PdFeCo2Se6 (R3) was studied in r²SCAN, where its magnetization equals 0.21 T and its degree of spin polarisation at the Fermi energy equals -1 %.

Y4Mg (R-3m) was studied in r²SCAN, where its magnetization equals 0.087 T and its degree of spin polarisation at the Fermi energy equals 24 %.

Within r2SCAN+rVV10, PdCr2Ta4Se12 (C2/m) is found to have a magnetization of 0.17 T and a degree of spin polarisation at the Fermi energy of -77 %.

Within r²SCAN, RhLa2 (R-3m) is found to have a magnetization of 0.050 T and a degree of spin polarisation at the Fermi energy of -2 %.